DFT results

According to r2SCAN, Sr5Mg4Ga4 (space group No. 87) has a unit-cell volume of 754.5 Å³ and a number of formula units Z of 2.
At the r2SCAN+D3(BJ) level, C6H12N2O8 (space group No. 2) shows a unit-cell volume of 242.0 Å³ and a number of formula units Z of 1.